Calculated properties

trigonal C$_5$Si$_4$Ti in No. 156 was studied in SCAN, where its theoretical band gap equals 1.25 eV.